Computed values

Ta2Mo2O11 (C2/m)
functional: DFT-HSE06
calculated energy gap: 2.57 eV